Calculated properties

## C₈H₁₇B₁₀NO (space group P2₁, monoclinic)
r²SCAN+rVV10 results
principal EFG component Vzz at the O site: 16.5 ×10²¹ V/m²
O quadrupolar asymmetry parameter ηQ: 0.91
unsigned quadrupole coupling constant (QCC) of O: 10.2 MHz
frequency of the uppermost O NQR line: 2.74 MHz
principal EFG component Vzz at the N site: -8.64 ×10²¹ V/m²
N quadrupolar asymmetry parameter ηQ: 0.21

## 1T-VS₂
r²SCAN+rVV10 results
principal EFG component Vzz at the V site: -5.28 ×10²¹ V/m²
V quadrupolar asymmetry parameter ηQ: 0.00
unsigned quadrupole coupling constant (QCC) of V: 6.64 MHz
frequency of the uppermost V NQR line: 1.42 MHz
principal EFG component Vzz at the S site: -3.80 ×10²¹ V/m²
S quadrupolar asymmetry parameter ηQ: 0.00

## Sc₂Nd₂BaO₇ (space group P4₂/mnm, tetragonal)
r2SCAN results
principal EFG component Vzz at the Ba site: -10.6 ×10²¹ V/m²
Ba quadrupolar asymmetry parameter ηQ: 0.59
unsigned quadrupole coupling constant (QCC) of Ba: 60.2 MHz
frequency of the uppermost Ba NQR line: 31.8 MHz
principal EFG component Vzz at the Sc site: 2.41 ×10²¹ V/m²
Sc quadrupolar asymmetry parameter ηQ: 0.36

## Zn₃ZrMg (space group Cmcm, orthorhombic)
r2SCAN results
principal EFG component Vzz at the Mg site: -0.42 ×10²¹ V/m²
Mg quadrupolar asymmetry parameter ηQ: 0.34
unsigned quadrupole coupling constant (QCC) of Mg: 2.00 MHz
frequency of the uppermost Mg NQR line: 0.587 MHz
principal EFG component Vzz at the Zr site: -12.1 ×10²¹ V/m²
Zr quadrupolar asymmetry parameter ηQ: 0.14